Calculated properties

ZrHgSnTe (P4/nmm)
functional: r²SCAN
density: 8.64 g/cc
ΔE vs. competing phases: 46 meV per atom
cohesive energy: 3.46 eV/atom
Fermi-level density of states: 0.19 per eV per atom

KPt2Be2 (I4/mmm)
functional: r²SCAN
density: 7.55 g/cc
cohesive energy: 4.39 eV/atom
Fermi-level density of states: 0.212 per eV per atom

Nd2Zn3P4 (P63/mmc)
functional: r²SCAN
density: 5.28 g/cc
ΔE vs. competing phases: 2 meV per atom
Fermi-level density of states: 0.06 per eV per atom

ZrNbNi2 (Pmma)
functional: r²SCAN
density: 8.09 g/cc
ΔE vs. competing phases: 82 meV per atom
cohesive energy: 5.62 eV/atom
Fermi-level density of states: 0.69 per eV per atom

AgCrS2 (silver chromium disulfide) (R-3m)
functional: r²SCAN
density: 4.75 g/cc
cohesive energy: 3.81 eV/atom

KBa2NPo (Cmcm)
functional: r2SCAN+rVV10
density: 5.33 g/cc
ΔE vs. competing phases: 19 meV per atom
cohesive energy: 3.57 eV/atom

Na3MoO3F3 (R3)
functional: r²SCAN
density: 3.42 g/cc
ΔE vs. competing phases: -22 meV per atom
cohesive energy: 4.64 eV/atom

Cs2(N3)Br (P4/mmm)
functional: r2SCAN+rVV10
density: 3.87 g/cc
ΔE vs. competing phases: 28 meV per atom
cohesive energy: 3.74 eV/atom

Sr2ZnTeO6 (R-3m)
functional: r²SCAN
density: 5.86 g/cc
ΔE vs. competing phases: 69 meV per atom
cohesive energy: 4.61 eV/atom

YNiP (Pnma)
functional: GGA-PBE
density: 6.10 g/cc
cohesive energy: 5.28 eV/atom
Fermi-level density of states: 0.16 per eV per atom

In2ZrBr3Cl3 (P1)
functional: r2SCAN+rVV10
density: 4.15 g/cc
cohesive energy: 3.65 eV/atom

CaScFeGa6 (F-43m)
functional: r²SCAN
density: 5.85 g/cc
ΔE vs. competing phases: 75 meV per atom
cohesive energy: 3.48 eV/atom
Fermi-level density of states: 0.30 per eV per atom